DFT results

1. HoAu (Cmcm): r2SCAN meta-GGA interband ε2 (0.5 eV) 69, interband ε2 (0.75 eV) 52, interband ε2 (1 eV) 40, interband ε2 (1.25 eV) 35, interband ε2 (1.5 eV) 23, interband ε2 (2 eV) 14
2. LaPdZn2Al (#44): r2SCAN meta-GGA permittivity at 633 nm (ε1) -7.3, permittivity at 633 nm (ε2) 13